Computed values

LaAu₃Zn₄ (P4/mmm) was studied in DFT (r2SCAN), where its resistivity × MFP, worst axis equals 19.1 ×10⁻¹⁶ Ω m².

Within DFT (r2SCAN), Ba₂Zn₂Ga₃ (C2/m) is found to have a resistivity × MFP, worst axis of 60.8 ×10⁻¹⁶ Ω m².

Within DFT (r2SCAN), Au5Al (Cmmm) is found to have a resistivity × MFP, worst axis of 13.0 ×10⁻¹⁶ Ω m².

Within DFT (r2SCAN), Y₂NiZn₃ (Pmm2) is found to have a resistivity × MFP, worst axis of 14.8 ×10⁻¹⁶ Ω m².

MgRh2CuB (P4/mmm) was studied in DFT (r2SCAN), where its resistivity × MFP, worst axis equals 55.2 ×10⁻¹⁶ Ω m².

ordered In₀.₇Ga₀.₃ (P-1) was studied in DFT (r2SCAN), where its resistivity × MFP, worst axis equals 18.4 ×10⁻¹⁶ Ω m².

Ba2PdSn3 (Fmmm) was studied in DFT (r2SCAN), where its resistivity × MFP, worst axis equals 72.9 ×10⁻¹⁶ Ω m².

ZrMn₄Pt₁₅ (P4/mmm) was studied in DFT (r2SCAN), where its resistivity × MFP, worst axis equals 17.3 ×10⁻¹⁶ Ω m² and its spin polarization of the current equals 5 %.

Within DFT (r2SCAN), L11 PdAg (R-3m) is found to have a resistivity × MFP, worst axis of 14.2 ×10⁻¹⁶ Ω m².

ScCoAl₂ (Cmcm) was studied in DFT (r2SCAN), where its resistivity × MFP, worst axis equals 14.5 ×10⁻¹⁶ Ω m².

Within DFT (r2SCAN), ZrGaGe (Cmcm) is found to have a resistivity × MFP, worst axis of 20.5 ×10⁻¹⁶ Ω m².

Ba2Ag5Ga4 (C2/m) was studied in DFT (r2SCAN), where its resistivity × MFP, worst axis equals 28.2 ×10⁻¹⁶ Ω m².